Simulation summary

| Compound | Space group | Case | Method | Result |
|---|---|---|---|---|
| gadolinium cobalt iodide (Gd2Co2I) | P-6m2 | 155Gd Mössbauer resonance | DFT (r2SCAN) | Gd isomer shift relative to the SmPd3 source 0.22 mm/s; nuclear quadrupole coupling constant of gadolinium 0.53 mm/s; electric field gradient (EFG) V_zz at gadolinium nuclei 1.21 ×10²¹ V/m²; Gd-site field-gradient asymmetry parameter 0.00 |
| GdYS2F2 | P4mm | 155Gd Mössbauer resonance | DFT (r2SCAN) | Gd isomer shift relative to the SmPd3 source 0.60 mm/s; nuclear quadrupole coupling constant of gadolinium 1.50 mm/s; electric field gradient (EFG) V_zz at gadolinium nuclei 3.40 ×10²¹ V/m²; Gd-site field-gradient asymmetry parameter 0.01 |
| elpasolite Rb2NaGdF6 | - | 155Gd Mössbauer resonance | DFT (r2SCAN) | Gd isomer shift relative to the SmPd3 source 0.52 mm/s; nuclear quadrupole coupling constant of gadolinium 0.00 mm/s |
| GdSb2O4I | P4/mmm | 155Gd Mössbauer spectrum | DFT (r2SCAN) | Gd isomer shift relative to the SmPd3 source 0.53 mm/s; nuclear quadrupole coupling constant of gadolinium -4.03 mm/s; electric field gradient (EFG) V_zz at gadolinium nuclei -9.15 ×10²¹ V/m²; Gd-site field-gradient asymmetry parameter 0.00 |
| GdCuOSe | P4/nmm | 155Gd Mössbauer spectrum | DFT (r2SCAN) | Gd isomer shift relative to the SmPd3 source 0.53 mm/s; nuclear quadrupole coupling constant of gadolinium 5.98 mm/s; electric field gradient (EFG) V_zz at gadolinium nuclei 13.6 ×10²¹ V/m²; Gd-site field-gradient asymmetry parameter 0.00 |
| lithium gadolinium tungsten oxide (LiGdW2O8) | P-1 | 155Gd Mössbauer resonance | DFT (r2SCAN) | Gd isomer shift relative to the SmPd3 source 0.59 mm/s; nuclear quadrupole coupling constant of gadolinium -2.90 mm/s; electric field gradient (EFG) V_zz at gadolinium nuclei -6.60 ×10²¹ V/m²; Gd-site field-gradient asymmetry parameter 0.73 |
| gadolinium platinum aluminum silicide (GdPt2AlSi) | P4/nmm | 155Gd Mössbauer resonance | DFT (r2SCAN) | Gd isomer shift relative to the SmPd3 source 0.54 mm/s; nuclear quadrupole coupling constant of gadolinium 3.93 mm/s; electric field gradient (EFG) V_zz at gadolinium nuclei 8.94 ×10²¹ V/m²; Gd-site field-gradient asymmetry parameter 0.02 |
| intermetallic LiGdPt4 | F-43m | 155Gd Mössbauer resonance | DFT (r2SCAN) | Gd isomer shift relative to the SmPd3 source 0.42 mm/s; nuclear quadrupole coupling constant of gadolinium 0.00 mm/s |
| GdPt2Si | Pnma | 155Gd Mössbauer spectrum | DFT (r2SCAN) | Gd isomer shift relative to the SmPd3 source 0.37 mm/s; nuclear quadrupole coupling constant of gadolinium -3.87 mm/s; electric field gradient (EFG) V_zz at gadolinium nuclei -8.78 ×10²¹ V/m²; Gd-site field-gradient asymmetry parameter 0.28 |
| intermetallic GdCoIn5 | P4/mmm | 155Gd Mössbauer resonance | DFT (r2SCAN) | Gd isomer shift relative to the SmPd3 source 0.64 mm/s; nuclear quadrupole coupling constant of gadolinium 0.36 mm/s; electric field gradient (EFG) V_zz at gadolinium nuclei 0.81 ×10²¹ V/m²; Gd-site field-gradient asymmetry parameter 0.68 |